First-principles data

* bcc Li: DFT-LDA cell volume (2 atoms) 37.55 Å³